LDA gives TiVHf2S8 (P-3m1, no. 164) (remark: another spin order may be lower) a total magnetic moment per formula unit of 1.01 μB.